First-principles data

compound & symmetry & theory & result \\
\hline
YMgGa4 & Immm & r2SCAN meta-GGA & interband ε2 (0.5 eV) 46; interband ε2 (0.75 eV) 36; interband ε2 (1 eV) 36; interband ε2 (1.25 eV) 41; interband ε2 (1.5 eV) 40; interband ε2 (2 eV) 33 \\
ivsite (Na$_3$(HSO$_4$)(SO$_4$)) & - & r2SCAN + SOC & r2SCAN gap with the coupling 6.02 eV \\